{"compound": "Pt2MnGe", "space_group": "Cmcm", "method": "r2SCAN", "total spin moment [μB per formula unit]": 4.3}
{"compound": "TaTi3Co12", "space_group": "Immm", "method": "r2SCAN", "remark": "doubtful; another spin order may be lower", "total spin moment [μB per formula unit]": 14.29}
{"compound": "ZrTiSb", "space_group": "I4/mmm", "method": "r2SCAN+rVV10", "remark": "the magnetic order is undecided", "total spin moment [μB per formula unit]": 0.14}
{"compound": "MgTi3N4", "space_group": "Cmmm", "method": "r2SCAN", "total spin moment [μB per formula unit]": 0.00}